Simulation summary

Nb1 Os1 Sb1 (F4̄3m)
functional: r²SCAN
volume: 19.9 Å³/atom